[r²SCAN] Ca3LaSn2 (P-3m1, no. 164): unit cell volume (Z = 1) = 185.5 Å³
[PBE+D3] MnGa4 (Im-3m): unit cell volume = 170.0 Å³, number of formula units Z = 2, volume per atom = 17.00 Å³
[GGA-PBEsol] Pt2GeSi (Pmn2_1, no. 31): unit cell volume (8 atoms) = 124.2 Å³
[TPSS] MgNi2In (P4/mmm, no. 123): unit cell volume = 57.80 Å³, number of atoms in the cell = 4, volume per atom = 14.45 Å³
[PET-OMAD-S (machine-learned potential)] B2Sc3N4P (I-4m2): unit cell volume = 236.9 Å³, number of formula units Z = 2
[GGA-PBEsol] CuTl2PS2 (I-4m2, no. 119): unit cell volume = 282.2 Å³, number of atoms in the cell = 12, volume per atom = 23.52 Å³
[r²SCAN] CsLaCdSe3 (Cmcm): unit cell volume (24 atoms) = 831.4 Å³, volume per atom = 34.64 Å³
[PET-OMAD-S (machine-learned potential)] Ba2ScTiO6 (Fm-3m, no. 225): unit cell volume = 535.5 Å³, number of atoms in the cell = 40, volume per atom = 13.39 Å³
[MS-B86bl] HfCu4Zn (F-43m, no. 216): unit cell volume (Z = 4) = 320.3 Å³
[HSE06] YAlN2 (Pmc2_1, no. 26): unit cell volume = 110.2 Å³, number of atoms in the cell = 8
[r²SCAN] NaGeTcO5 (C2/c, no. 15): unit cell volume (Z = 4) = 391.0 Å³, volume per atom = 12.22 Å³
[GGA-PBEsol] Ni5Cu2 (Immm, no. 71): unit cell volume = 148.6 Å³, number of formula units Z = 2
[MACE-MPA-0+D3(BJ) (machine-learned potential)] SrH2PbO2BrCl (Cm): unit cell volume = 295.4 Å³, number of formula units Z = 2
[PET-OMat-S (machine-learned potential)] Y4MnFeZn2C2 (I4/mmm, no. 139): unit cell volume = 363.9 Å³, number of formula units Z = 2
[r²SCAN] NiAg2Zn3 (Cmmm): unit cell volume (Z = 4) = 341.0 Å³
[GGA-PBEsol] CsBi2F7 (Cmmm, no. 65): unit cell volume = 390.6 Å³, number of atoms in the cell = 20
[r²SCAN] Be4Si11H21 (P-1, no. 2): unit cell volume (72 atoms) = 1182 Å³, volume per atom = 16.42 Å³
[GGA-PBE] fluorite-type SrCl2 (Fm-3m, no. 225): unit cell volume = 350.2 Å³, number of formula units Z = 4, volume per atom = 29.18 Å³
[r²SCAN] YRu2P2 (I4/mmm, no. 139): unit cell volume = 155.6 Å³, number of atoms in the cell = 10, volume per atom = 15.56 Å³
[r²SCAN] RuAl2Sn4 (I4/mmm): unit cell volume = 624.4 Å³, number of atoms in the cell = 28
[HISS] Zn2SnSiAs4 (I-42m, no. 121): unit cell volume = 367.9 Å³, number of formula units Z = 2
[GGA-PBEsol] BeCd3Se4 (I-42m, no. 121): unit cell volume = 395.7 Å³, number of atoms in the cell = 16, volume per atom = 24.73 Å³
[r²SCAN] AcAuNb2O7 (P4/mmm, no. 123): unit cell volume = 185.6 Å³, number of formula units Z = 1, volume per atom = 16.87 Å³
[HSE06+D3] Cd2TeSe (P-4m2, no. 115): unit cell volume (4 atoms) = 122.0 Å³, volume per atom = 30.50 Å³